the La-Pd-Zn-Al compound La₂Pd₃Zn₄Al (space group P4̄m2, No. 115) was studied in DFT (r2SCAN), where its 400–700 nm absorption cross section per volume of a sphere in water in the small-particle limit equals 24 μm²/μm³ and its 700–1350 nm absorption cross section per volume of a sphere in water in the small-particle limit equals 4.4 μm²/μm³.

Within DFT (r2SCAN), SmPd2Ge2 (space group I4/mmm) is found to have a 400–700 nm absorption cross section per volume of a sphere in water in the small-particle limit of 24 μm²/μm³ and a 700–1350 nm absorption cross section per volume of a sphere in water in the small-particle limit of 6.7 μm²/μm³.

the Sc-Ru-Ir compound Sc₃Ru₂Ir (space group P4/mmm, No. 123) was studied in DFT (r2SCAN), where its 400–700 nm absorption cross section per volume of a sphere in water in the small-particle limit equals 16 μm²/μm³ and its 700–1350 nm absorption cross section per volume of a sphere in water in the small-particle limit equals 7.8 μm²/μm³.

Sc₁₀Ge₃Sb₃ (space group P6̄2m, No. 189) was studied in DFT (r2SCAN), where its 400–700 nm absorption cross section per volume of a sphere in water in the small-particle limit equals 15 μm²/μm³ and its 700–1350 nm absorption cross section per volume of a sphere in water in the small-particle limit equals 5.6 μm²/μm³.

Within DFT (r2SCAN), Fe₅Si (iron silicide) (space group P4/mmm, No. 123) is found to have a 400–700 nm absorption cross section per volume of a sphere in water in the small-particle limit of 15 μm²/μm³ and a 700–1350 nm absorption cross section per volume of a sphere in water in the small-particle limit of 4.8 μm²/μm³.

ScCoB₂ (scandium cobalt boride) (space group Pnma, No. 62) was studied in DFT (r2SCAN), where its 400–700 nm absorption cross section per volume of a sphere in water in the small-particle limit equals 13 μm²/μm³ and its 700–1350 nm absorption cross section per volume of a sphere in water in the small-particle limit equals 4.1 μm²/μm³.

D019 Fe₃Sn (space group P6₃/mmc, No. 194) was studied in DFT (r2SCAN), where its 400–700 nm absorption cross section per volume of a sphere in water in the small-particle limit equals 16 μm²/μm³ and its 700–1350 nm absorption cross section per volume of a sphere in water in the small-particle limit equals 6.6 μm²/μm³.

Within DFT (r2SCAN), TiNiGe2 (space group P4/nmm) is found to have a 400–700 nm absorption cross section per volume of a sphere in water in the small-particle limit of 12 μm²/μm³ and a 700–1350 nm absorption cross section per volume of a sphere in water in the small-particle limit of 4.6 μm²/μm³.

Pd2Pt5P2 (space group P-1) was studied in DFT (r2SCAN), where its 400–700 nm absorption cross section per volume of a sphere in water in the small-particle limit equals 16 μm²/μm³ and its 700–1350 nm absorption cross section per volume of a sphere in water in the small-particle limit equals 4.7 μm²/μm³.

the Zr-Pd-In compound ZrPd₉In₂ (space group P4/mmm, No. 123) was studied in DFT (r2SCAN), where its 400–700 nm absorption cross section per volume of a sphere in water in the small-particle limit equals 13 μm²/μm³ and its 700–1350 nm absorption cross section per volume of a sphere in water in the small-particle limit equals 4.2 μm²/μm³.

Within DFT (r2SCAN), Ca₂RhB₁₀ (calcium rhodium boride) (space group Pbam, No. 55) is found to have a 400–700 nm absorption cross section per volume of a sphere in water in the small-particle limit of 16 μm²/μm³ and a 700–1350 nm absorption cross section per volume of a sphere in water in the small-particle limit of 8.9 μm²/μm³.

Within DFT (r2SCAN), La21Mn8C12Bi7 (space group Fm-3m) is found to have a 400–700 nm absorption cross section per volume of a sphere in water in the small-particle limit of 14 μm²/μm³ and a 700–1350 nm absorption cross section per volume of a sphere in water in the small-particle limit of 6.0 μm²/μm³.

Within DFT (r2SCAN), Zr₅GeBi₂ (space group Pbam, No. 55) is found to have a 400–700 nm absorption cross section per volume of a sphere in water in the small-particle limit of 15 μm²/μm³ and a 700–1350 nm absorption cross section per volume of a sphere in water in the small-particle limit of 5.2 μm²/μm³.

Within r2SCAN+rVV10, BaCuBiAs (barium copper bismuth arsenide) (space group P4/nmm, No. 129) is found to have a 400–700 nm absorption cross section per volume of a sphere in water in the small-particle limit of 25 μm²/μm³ and a 700–1350 nm absorption cross section per volume of a sphere in water in the small-particle limit of 2.1 μm²/μm³.

Within DFT (r2SCAN), the Cu-Ag-Zn compound Cu₂AgZn₈ (space group C2/m, No. 12) is found to have a 400–700 nm absorption cross section per volume of a sphere in water in the small-particle limit of 10 μm²/μm³ and a 700–1350 nm absorption cross section per volume of a sphere in water in the small-particle limit of 2.5 μm²/μm³.

the Mg-Ag-Au compound MgAgAu (space group Cmcm, No. 63) was studied in DFT (r2SCAN), where its 400–700 nm absorption cross section per volume of a sphere in water in the small-particle limit equals 23 μm²/μm³ and its 700–1350 nm absorption cross section per volume of a sphere in water in the small-particle limit equals 1.9 μm²/μm³.

Within DFT (r2SCAN), the Ca-Pd-Sn compound CaPd₄Sn₁₂ (space group Im3̄, No. 204) is found to have a 400–700 nm absorption cross section per volume of a sphere in water in the small-particle limit of 13 μm²/μm³ and a 700–1350 nm absorption cross section per volume of a sphere in water in the small-particle limit of 3.6 μm²/μm³.

Within r2SCAN+rVV10, LaIrSb₂ (lanthanum iridium antimonide) (space group Cmmm, No. 65) is found to have a 400–700 nm absorption cross section per volume of a sphere in water in the small-particle limit of 11 μm²/μm³ and a 700–1350 nm absorption cross section per volume of a sphere in water in the small-particle limit of 4.1 μm²/μm³.

Within DFT (r2SCAN), the Mg-Pd-Au compound Mg₂PdAu₆ (space group C2/m, No. 12) is found to have a 400–700 nm absorption cross section per volume of a sphere in water in the small-particle limit of 25 μm²/μm³ and a 700–1350 nm absorption cross section per volume of a sphere in water in the small-particle limit of 3.0 μm²/μm³.

the Sr-Pd-Sn compound Sr₂Pd₂Sn (space group C2/c, No. 15) was studied in DFT (r2SCAN), where its 400–700 nm absorption cross section per volume of a sphere in water in the small-particle limit equals 28 μm²/μm³ and its 700–1350 nm absorption cross section per volume of a sphere in water in the small-particle limit equals 6.1 μm²/μm³.